formula, symmetry, functional, remark, result
BaNb(BO3)2, R-3, r2SCAN, -, "cell volume (hexagonal axes, 30 atoms) 383.4 Å³; volume per atom 12.78 Å³"
V5ZnAl4, P4/mmm, r2SCAN, -, cell volume V 143.6 Å³; number of atoms in the cell 10; volume per atom 14.36 Å³
dolomite CaMgC2O6, -, PBE, -, "unit cell volume (hexagonal axes, Z = 3) 330.8 Å³"
Rb2MgHfS4, C2, HSEsol, -, conventional cell volume (16 atoms) 498.6 Å³
In3BN4, Pm, GFN1-xTB (tight binding), -, cell volume V 114.2 Å³; number of atoms in the cell 8; volume per atom 14.27 Å³
KFeF4, Cmcm, r2SCAN+U, -, cell volume (24 atoms) 366.5 Å³
CaTiSiGeO7, P1, rigid-ion Morse (force field), -, cell volume 133.3 Å³; number of atoms in the cell 11
Sn2S2SeTe, P3m1, PBE+D3(BJ), doubtful, cell volume 151.3 Å³; number of formula units Z 1
Cd2SnSe3, P-3m1, PBE, -, unit cell volume (6 atoms) 149.6 Å³
NiAu2In3, P3m1, SevenNet-l3i5 (machine-learned potential), -, unit cell volume (Z = 1) 129.4 Å³; volume per atom 21.56 Å³
CoWP2, P63/mmc, LDA, -, unit cell volume 101.7 Å³; number of atoms in the cell 8; volume per atom 12.71 Å³
tetragonal PdO, P42/mmc, PET-OMAD-S (machine-learned potential), -, volume of the conventional unit cell 49.24 Å³; number of atoms in the cell 4
ZrTiGeSi3, C2, r2SCAN, -, unit cell volume (12 atoms) 189.4 Å³
PtTeBr2, P-1, r2SCAN+rVV10, -, volume of the unit cell (Z = 2) 214.5 Å³; volume per atom 26.81 Å³
Au3Ag4, I4/mmm, HSE06, -, volume of the conventional unit cell 249.1 Å³; number of formula units Z 2
Eu2Fe4AsP3, Amm2, PBEsol, -, volume of the conventional unit cell (20 atoms) 294.4 Å³
BaYSe2F, P4/mmm, r2SCAN, -, volume of the unit cell (Z = 1) 135.8 Å³
RbPuVF6, Imma, r2SCAN+U, -, volume of the unit cell 601.9 Å³; number of atoms in the cell 36
hexagonal MoTe2, -, r2SCAN+rVV10, -, cell volume 154.7 Å³; number of formula units Z 2; volume per atom 25.79 Å³
SnGe5, Imm2, OFR2, -, volume of the unit cell 292.5 Å³; number of atoms in the cell 12
Ti6MoCo5, Immm, EAM (force field), -, cell volume V (24 atoms) 353.8 Å³
Rh2FeGa, P4/mmm, r2SCAN, -, unit-cell volume (4 atoms) 53.64 Å³
Ta5Mo2, I4/mmm, PBEsol, -, unit cell volume (14 atoms) 236.2 Å³; volume per atom 16.87 Å³
BiScO3, Pnma, SevenNet-l3i5+D3(BJ) (machine-learned potential), -, conventional cell volume 260.9 Å³; number of formula units Z 4